Computed values

[r2SCAN+rVV10 shifted to the HSE06 gap] monoclinic RbCsSiTeSeS [C2/m]: refractive index n along [010] at λ = 589 nm = 1.98, real part of the refractive index at 589 nm with the electric field 50° off the a axis = 2.13, n (λ = 589 nm, E at 12° to c) = 2.26
[r2SCAN+rVV10 shifted to the HSE06 gap] orthorhombic Sn2SrSe3 [Pmc2_1]: RI at 589 nm (along a) = 4.01, refractive index n along [010] at λ = 589 nm = 4.61, real part of the refractive index for E ∥ c at 589 nm = 4.13